Simulation summary

formula  space group  system  functional  remark  result
TlLi2KF6  No. 146  -  r2SCAN meta-GGA  -  electron density of states mass 0.80 m_e; effective density of conduction states at 300 K 1.8e+19 per cm³; hole mass 14 m_e; hole density of states mass 16 m_e; effective density of valence states at 300 K 1.6e+21 per cm³; distance to the next valence band 0.00 eV
Fe2Ba2LiN3  No. 15  at 300 K  r2SCAN meta-GGA  -  median free path (heat carriers) 28 nm; median speed (heat carriers) 2.3 km/s; median lifetime (heat carriers) 12 ps
Cr4AuSe8  No. 216  -  r2SCAN meta-GGA  -  electrons per atom (filled shells, Au 5d) 9.4; band centre from the Fermi level (filled shells, Au 5d) -3.98 eV; electrons per atom (filled shells, Cr 3d) 4.8; band centre from the Fermi level (filled shells, Cr 3d) -1.96 eV; electrons per atom (filled shells, Se 4p) 4.5; band centre from the Fermi level (filled shells, Se 4p) -2.72 eV
MgCd4Se5  R3m  +2.4% biaxial strain in the (0001) plane  r2SCAN+D3(BJ)-ATM  -  theoretical band gap 1.2 eV
LaNaTe2  No. 166  -  r2SCAN+rVV10  -  bulk modulus 31 GPa
AuCu2Ca2  No. 12  -  r2SCAN meta-GGA  -  elastic constant (C11) 85.8 GPa; elastic constant (C12) 45.1 GPa; elastic constant (C13) 41.0 GPa; elastic constant (C22) 85.2 GPa; elastic constant (C23) 42.4 GPa; elastic constant (C33) 74.1 GPa
La2CaGeO6  No. 148  -  r2SCAN meta-GGA  -  bulk over shear modulus 2.54; longitudinal sound speed 5.92 km/s; transverse sound speed 3.01 km/s; mean sound speed 3.37 km/s; Debye temperature 426 K; minimum lattice thermal conductivity 1.2 W/(m K)
monoclinic Ga2O3  -  pair made of a Ga vacancy defect and Ga-site Ca  HSE06 hybrid DFT  Ca_Ga–v_Ga(0) can rearrange into a lower defect; Ca_Ga–v_Ga can rearrange into a lower defect; v_Ga(+1) can rearrange into a lower defect; the host may rearrange around v_Ga(+1); v_Ga can rearrange into a lower defect  binding energy (positive if they attract) (Ca_Ga(-1) + v_Ga(+1) → Ca_Ga–v_Ga(0)) 1.26 eV
CuRb5P2  No. 166  -  HSE06 hybrid DFT  -  theoretical least direct gap 1.84 eV; theoretical band gap with spin-orbit coupling 1.53 eV
Rh2YbSiP  No. 107  -  r2SCAN meta-GGA  -  states at Fermi level with spin-orbit coupling 1.04 per eV per atom
fcc Au(111) grown on hexagonal V2AlC(0001)  -  -  r2SCAN+rVV10  -  work of separation 4.44 J/m²; shortest distance across 2.75 Å; contact potential 0.39 eV
RhSi4As4  No. 1  -  r2SCAN meta-GGA  -  colour CIELAB (L*) 69; colour CIELAB (a*) -6; colour CIELAB (b*) -6; colour CIELAB (C*) 8
Ge2ON2  No. 36  holes in the valence band  HSE06 + spin-orbit coupling  -  Seebeck coefficient at 600 K (doping 1e+18 per cm³) 751 μV/K; Seebeck coefficient at 600 K (doping 1e+19 per cm³) 553 μV/K; Seebeck coefficient at 600 K (doping 1e+20 per cm³) 357 μV/K; Seebeck coefficient at 600 K (doping 1e+21 per cm³) 177 μV/K
Ga2Ta5Ge  No. 140  -  r2SCAN meta-GGA  -  unscreened plasma energy of free electrons 2.93 eV; least unscreened plasma energy over polarisations 2.53 eV; lowest plasmon 20.43 eV; sunlight absorbed by an opaque piece 46 %; daylight through a 10 nm film 20 %; width of hyperbolic range 0.00 eV
BaCrN3  P21/m  (001) surface, ending in N over N and Ba  r2SCAN meta-GGA  -  surface energy 0.7 J/m²
AlY3O6  No. 148  -  r2SCAN meta-GGA  -  bulk over shear modulus 2.32; longitudinal sound speed 7.21 km/s; transverse sound speed 3.77 km/s; mean sound speed 4.22 km/s; Debye temperature 533 K; minimum lattice thermal conductivity 1.5 W/(m K)
Hg3Cd2S3Se2  No. 44  -2.4% biaxial strain in the (001) plane  HSE06 hybrid DFT  -  theoretical band gap 0.7 eV
Mo2WSe4S2  No. 156  -  HSE06 + spin-orbit coupling  -  undoped conductivity over relaxation time (a, 600 K) 0.00016 ×10¹⁸ per Ω m s; undoped conductivity over relaxation time (a, 900 K) 0.011 ×10¹⁸ per Ω m s
Np3MgRb2O12  No. 166  -  r2SCAN meta-GGA  -  energy above hull 44 meV/atom; cohesive energy 5.53 eV/atom; density 5.85 g/cm³; formation energy with spin-orbit coupling -2.784 eV/atom
BaGeS2  No. 14  at 300 K  r2SCAN+rVV10  -  median speed (heat carriers along the worst direction) 1.1 km/s; median lifetime (heat carriers along the worst direction) 4.6 ps
Ba2RbCsAsSb  No. 99  -  GW (G0W0@HSE06)  -  theoretical band gap 1.4 eV
Bi6MnTe10  R-3m  -  r2SCAN+rVV10  -  net moment 0.3 μB per atom
Hg3CdRh2  No. 65  +3% uniaxial strain along [010]  r2SCAN meta-GGA  -  lattice constant a 4.197 Å; lattice constant b 13.27 Å; lattice constant c 3.912 Å; density 14.03 g/cm³; mean distance to the nearest neighbour 2.842 Å; shortest distance from Cd to its first shell of neighbours 2.869 Å
Mo4Al3  I4/mmm  neutral Mo vacancy (next to 5 Al and 9 Mo), 35-atom cell, Al-rich  HSE06 hybrid DFT  doubtful: it includes the strain energy of another functional's geometry  defect formation energy 2.0 eV